[MACE-MPA-0 (machine-learned potential)] LaCoPtAs2 in I-4m2: cell volume V = 186.8 Å³, number of atoms in the cell = 10
[LDA] A15 GaMo3 in Pm-3n: cell volume V (8 atoms) = 116.0 Å³, volume per atom = 14.49 Å³
[r2SCAN] FeIr2Al4 in P4/mmm: cell volume V = 199.2 Å³, number of atoms in the cell = 14, volume per atom = 14.23 Å³
[r2SCAN] Nb4Pt in C2/m: cell volume V = 172.4 Å³, number of atoms in the cell = 10